DFT results

r²SCAN shifted to the HSE06 gap gives Y3(SeO3)4F (P63) an onset of direct absorption at 1 per μm of 6.23 eV, a computed onset above band gap of 0.02 eV, an onset of direct absorption at 10 per μm of 6.30 eV, a direct absorption at 589 nm of 0.00 per μm and an efficiency of an ideal solar cell 0.5 μm thick by direct absorption of 0.0 %. r²SCAN shifted to the HSE06 gap gives K2SbO2(PO4) (Pnma, orthorhombic) an onset of direct absorption at 1 per μm of 5.02 eV, a computed onset above band gap of 0.40 eV, an onset of direct absorption at 10 per μm of 6.33 eV, a direct absorption at 589 nm of 0.00 per μm and an efficiency of an ideal solar cell 0.5 μm thick by direct absorption of 0.0 %. r²SCAN+rVV10 shifted to the HSE06 gap predicts that Cs2RbAgCl4 (Cmcm) has an onset of direct absorption at 1 per μm of 4.67 eV, a computed onset above band gap of 0.10 eV, an onset of direct absorption at 10 per μm of 5.22 eV, a direct absorption at 589 nm of 0.00 per μm and an efficiency of an ideal solar cell 0.5 μm thick by direct absorption of 0.0 %. r²SCAN+rVV10 shifted to the HSE06 gap gives NH4H2PO2 (Cmme, orthorhombic) an onset of direct absorption at 1 per μm of 6.85 eV, a computed onset above band gap of 0.21 eV, an onset of direct absorption at 10 per μm of 7.67 eV, a direct absorption at 589 nm of 0.00 per μm and an efficiency of an ideal solar cell 0.5 μm thick by direct absorption of 0.0 %. r²SCAN+rVV10 shifted to the HSE06 gap predicts that K2SiSe3 (C2/m) has an onset of direct absorption at 1 per μm of 3.41 eV, a computed onset above band gap of 0.64 eV, an onset of direct absorption at 10 per μm of 4.19 eV, a direct absorption at 589 nm of 0.00 per μm and an efficiency of an ideal solar cell 0.5 μm thick by direct absorption of 1.6 %. r²SCAN shifted to the HSE06 gap+SOC gives LiPbInCl6 (P-31c, trigonal) an onset of direct absorption at 1 per μm of 3.83 eV, a computed onset above band gap of 0.03 eV, an onset of direct absorption at 10 per μm of 4.07 eV, a direct absorption at 589 nm of 0.00 per μm and an efficiency of an ideal solar cell 0.5 μm thick by direct absorption of 0.2 %. r²SCAN+rVV10 shifted to the HSE06 gap predicts that K3GdBr6 (C2, monoclinic) has an onset of direct absorption at 1 per μm of 5.66 eV, a computed onset above band gap of 0.11 eV, an onset of direct absorption at 10 per μm of 6.88 eV, a direct absorption at 589 nm of 0.00 per μm and an efficiency of an ideal solar cell 0.5 μm thick by direct absorption of 0.0 %. r²SCAN+rVV10 shifted to the HSE06 gap predicts that BaCeCl6 (C2/m, monoclinic) has an onset of direct absorption at 1 per μm of 3.16 eV, a computed onset above band gap of 0.18 eV, an onset of direct absorption at 10 per μm of 3.42 eV, a direct absorption at 589 nm of 0.00 per μm and an efficiency of an ideal solar cell 0.5 μm thick by direct absorption of 2.9 %. r²SCAN+rVV10 shifted to the HSE06 gap predicts that C13H12N4O (P-1, triclinic) has an onset of direct absorption at 1 per μm of 3.69 eV, a computed onset above band gap of 0.09 eV, an onset of direct absorption at 10 per μm of 3.89 eV, a direct absorption at 589 nm of 0.00 per μm and an efficiency of an ideal solar cell 0.5 μm thick by direct absorption of 0.6 %. r²SCAN+rVV10 shifted to the HSE06 gap predicts that AlHCl4 (C2/c, monoclinic) has an onset of direct absorption at 1 per μm of 6.91 eV, a computed onset above band gap of 0.16 eV, an onset of direct absorption at 10 per μm of 7.33 eV, a direct absorption at 589 nm of 0.00 per μm and an efficiency of an ideal solar cell 0.5 μm thick by direct absorption of 0.0 %. r²SCAN+rVV10 shifted to the HSE06 gap gives CHN5O2 (P21) an onset of direct absorption at 1 per μm of 5.00 eV, a computed onset above band gap of 0.14 eV, an onset of direct absorption at 10 per μm of 5.10 eV, a direct absorption at 589 nm of 0.00 per μm and an efficiency of an ideal solar cell 0.5 μm thick by direct absorption of 0.0 %. r²SCAN+U shifted to the HSE06 gap gives weberite Na2NiFeF7 an onset of direct absorption at 1 per μm of 4.43 eV, a computed onset above band gap of 0.71 eV, an onset of direct absorption at 10 per μm of 5.29 eV, a direct absorption at 589 nm of 0.00 per μm and an efficiency of an ideal solar cell 0.5 μm thick by direct absorption of 0.1 %. r²SCAN shifted to the HSE06 gap predicts that strontium yttrium niobate (C2/m, monoclinic) has an onset of direct absorption at 1 per μm of 5.07 eV, a computed onset above band gap of 0.26 eV, an onset of direct absorption at 10 per μm of 5.24 eV, a direct absorption at 589 nm of 0.00 per μm and an efficiency of an ideal solar cell 0.5 μm thick by direct absorption of 0.0 %. r²SCAN+rVV10 shifted to the HSE06 gap predicts that C15H12ClFN2O5 (P-1, triclinic) has an onset of direct absorption at 1 per μm of 3.09 eV, a computed onset above band gap of 0.00 eV, an onset of direct absorption at 10 per μm of 3.11 eV, a direct absorption at 589 nm of 0.00 per μm and an efficiency of an ideal solar cell 0.5 μm thick by direct absorption of 2.6 %. r²SCAN shifted to the HSE06 gap predicts that GaSnF4 (C2/m, monoclinic) has an onset of direct absorption at 1 per μm of 4.68 eV, a computed onset above band gap of 0.20 eV, an onset of direct absorption at 10 per μm of 4.86 eV, a direct absorption at 589 nm of 0.00 per μm and an efficiency of an ideal solar cell 0.5 μm thick by direct absorption of 0.0 %. r²SCAN+rVV10 shifted to the HSE06 gap predicts that C12H8CuN2O4 (C2/c, monoclinic) has an onset of direct absorption at 1 per μm of 4.03 eV, a computed onset above band gap of 0.00 eV, an onset of direct absorption at 10 per μm of 4.96 eV, a direct absorption at 589 nm of 0.00 per μm and an efficiency of an ideal solar cell 0.5 μm thick by direct absorption of 0.0 %. r²SCAN shifted to the HSE06 gap+SOC predicts that K2CaI2Cl2 (I4/mmm, tetragonal) has an onset of direct absorption at 1 per μm of 4.90 eV, a computed onset above band gap of 0.10 eV, an onset of direct absorption at 10 per μm of 5.40 eV, a direct absorption at 589 nm of 0.00 per μm and an efficiency of an ideal solar cell 0.5 μm thick by direct absorption of 0.0 %. r²SCAN shifted to the HSE06 gap gives Ba3Y2MoO9 (C2/c, monoclinic) an onset of direct absorption at 1 per μm of 3.55 eV, a computed onset above band gap of 0.17 eV, an onset of direct absorption at 10 per μm of 3.91 eV, a direct absorption at 589 nm of 0.00 per μm and an efficiency of an ideal solar cell 0.5 μm thick by direct absorption of 1.0 %. r²SCAN+U shifted to the HSE06 gap gives CsBaMnO4 (Pnma, orthorhombic) an onset of direct absorption at 1 per μm of 3.53 eV, a computed onset above band gap of 0.06 eV, an onset of direct absorption at 10 per μm of 3.77 eV, a direct absorption at 589 nm of 0.00 per μm and an efficiency of an ideal solar cell 0.5 μm thick by direct absorption of 1.1 %. r²SCAN+U shifted to the HSE06 gap predicts that Ba3Fe2ZrO8 (P-3m1, trigonal) has an onset of direct absorption at 1 per μm of 4.22 eV, a computed onset above band gap of 0.12 eV, an onset of direct absorption at 10 per μm of 4.78 eV, a direct absorption at 589 nm of 0.00 per μm and an efficiency of an ideal solar cell 0.5 μm thick by direct absorption of 0.0 %. r²SCAN+rVV10 shifted to the HSE06 gap gives FrMnCmSe3 (Cmcm) an onset of direct absorption at 1 per μm of 3.14 eV, a computed onset above band gap of 0.20 eV, an onset of direct absorption at 10 per μm of 3.41 eV, a direct absorption at 589 nm of 0.00 per μm and an efficiency of an ideal solar cell 0.5 μm thick by direct absorption of 3.2 %. r²SCAN shifted to the HSE06 gap predicts that LiBa2B5O10 (P2_1/m, monoclinic) has an onset of direct absorption at 1 per μm of 7.19 eV, a computed onset above band gap of 0.52 eV, an onset of direct absorption at 10 per μm of 8.12 eV, a direct absorption at 589 nm of 0.00 per μm and an efficiency of an ideal solar cell 0.5 μm thick by direct absorption of 0.0 %. r²SCAN shifted to the HSE06 gap predicts that SrPdF6 (R-3m, rhombohedral) has an onset of direct absorption at 1 per μm of 4.52 eV, a computed onset above band gap of 0.29 eV, an onset of direct absorption at 10 per μm of 5.82 eV, a direct absorption at 589 nm of 0.00 per μm and an efficiency of an ideal solar cell 0.5 μm thick by direct absorption of 0.0 %. r²SCAN+rVV10 shifted to the HSE06 gap predicts that C7H9Cl2GaN (C2/m, monoclinic) has an onset of direct absorption at 1 per μm of 4.87 eV, a computed onset above band gap of 0.68 eV, an onset of direct absorption at 10 per μm of 4.92 eV, a direct absorption at 589 nm of 0.00 per μm and an efficiency of an ideal solar cell 0.5 μm thick by direct absorption of 0.0 %. r²SCAN+rVV10 shifted to the HSE06 gap predicts that HgC3NH4Br2 (P-1) has an onset of direct absorption at 1 per μm of 3.91 eV, a computed onset above band gap of 0.21 eV, an onset of direct absorption at 10 per μm of 4.40 eV, a direct absorption at 589 nm of 0.00 per μm and an efficiency of an ideal solar cell 0.5 μm thick by direct absorption of 0.1 %. r²SCAN shifted to the HSE06 gap gives CsUNpO6 (Imma) an onset of direct absorption at 1 per μm of 3.00 eV, a computed onset above band gap of 0.12 eV, an onset of direct absorption at 10 per μm of 3.59 eV, a direct absorption at 589 nm of 0.00 per μm and an efficiency of an ideal solar cell 0.5 μm thick by direct absorption of 3.3 %. r²SCAN+rVV10 shifted to the HSE06 gap predicts that TbBr2Cl (C2/m, monoclinic) (remark: 4f levels left out) has an onset of direct absorption at 1 per μm of 5.30 eV, a computed onset above band gap of 0.29 eV, an onset of direct absorption at 10 per μm of 5.54 eV, a direct absorption at 589 nm of 0.00 per μm and an efficiency of an ideal solar cell 0.5 μm thick by direct absorption of 0.0 %. r²SCAN+U shifted to the HSE06 gap predicts that CoGa(BO3)2 (R-3, rhombohedral) has an onset of direct absorption at 1 per μm of 4.31 eV, a computed onset above band gap of 0.07 eV, an onset of direct absorption at 10 per μm of 4.51 eV, a direct absorption at 589 nm of 0.00 per μm and an efficiency of an ideal solar cell 0.5 μm thick by direct absorption of 0.0 %. r²SCAN+rVV10 shifted to the HSE06 gap predicts that La(H2PO2)3·H2O (P-1, triclinic) has an onset of direct absorption at 1 per μm of 6.95 eV, a computed onset above band gap of 0.07 eV, an onset of direct absorption at 10 per μm of 7.37 eV, a direct absorption at 589 nm of 0.00 per μm and an efficiency of an ideal solar cell 0.5 μm thick by direct absorption of 0.0 %. r²SCAN shifted to the HSE06 gap gives lithium thulium oxide (Pnma, orthorhombic) (remark: 4f levels left out) an onset of direct absorption at 1 per μm of 6.48 eV, a computed onset above band gap of 0.04 eV, an onset of direct absorption at 10 per μm of 7.02 eV, a direct absorption at 589 nm of 0.00 per μm and an efficiency of an ideal solar cell 0.5 μm thick by direct absorption of 0.0 %. r²SCAN+rVV10 shifted to the HSE06 gap predicts that Rb2TlZnCl5 (I4/mcm) has an onset of direct absorption at 1 per μm of 5.19 eV, a computed onset above band gap of 0.01 eV, an onset of direct absorption at 10 per μm of 5.54 eV, a direct absorption at 589 nm of 0.00 per μm and an efficiency of an ideal solar cell 0.5 μm thick by direct absorption of 0.0 %. r²SCAN+rVV10 shifted to the HSE06 gap predicts that C10H10Cl4OTi2 (P2_1/c, monoclinic) has an onset of direct absorption at 1 per μm of 3.40 eV, a computed onset above band gap of 0.01 eV, an onset of direct absorption at 10 per μm of 3.52 eV, a direct absorption at 589 nm of 0.00 per μm and an efficiency of an ideal solar cell 0.5 μm thick by direct absorption of 1.7 %.